DFT results

melt-quenched amorphous Fe0.66Co0.24B0.1 | DFT (r2SCAN) (remark: a learned potential made the glass) | vibrational entropy at 300 K: 3.30 k_B per atom | energy of zero-point motion: 42.4 meV/atom